Calculated properties

Compound; Space group; Case; Functional; Remark; Result
ordered CdGeAs1.5P0.5; C2, no. 5; -; r²SCAN+rVV10; -; "electrons per atom (filled shells, Cd 4d) 10; band centre from the valence band top (filled shells, Cd 4d) -8.63 eV; electrons per atom (filled shells, Ge 4s) 1.3; band centre from the valence band top (filled shells, Ge 4s) -9.75 eV; electrons per atom (filled shells, Ge 4p) 2.4; electrons per atom (filled shells, As 4s) 1.7"
trigonal Te(10-10) covered by CrB-type NiB(010); -; -; r²SCAN+rVV10; this method failed a lab check: work of separation; work of separation 1.03 J/m²
AlBN2; Cm, no. 8; biaxially strained by +0.5% in the (100) plane; HSE; -; calculated band gap 4.2 eV
Ba2SiSe5; Cm, no. 8; -; HSE; -; formation energy -1.4 eV per atom
Zr2NbAu; P4/mmm; -; r²SCAN; -; "absorption of a small sphere in water (400 to 700 nm) 16 μm²/μm³; absorption of a small sphere in water (700 to 1350 nm) 4.6 μm²/μm³"
PbSnSeTe; Amm2, no. 38; biaxially strained by -1% in the (010) plane; rev-vdW-DF2; doubtful: the gap is so narrow that the bands may be crossed or inverted; calculated band gap 0.1 eV
CePuO5; C2/c, no. 15; -; r²SCAN shifted to the HSE06 gap; -; "refractive index at 589 nm (perpendicular to the bc plane) 2.34; refractive index at 589 nm (along c) 2.62; refractive index at 589 nm (along b) 2.69"
HfxTi1−xS3 (x = 0.5); P2_1/m, no. 11; random-alloy phase; HSE; -; "calculated band gap with spin-orbit coupling 1.46 eV; calculated least direct gap 1.50 eV; calculated gap bowing 0.27 eV"